Ga<sub>7</sub>AlP<sub>8</sub> (Cm), neutral P vacancy (site 1 of 8), 32-atom cell
functional: DFT (r2SCAN)
mean outward NN displacement Δr around the defect: -0.247 angstrom
largest displacement of a host atom: 0.533 angstrom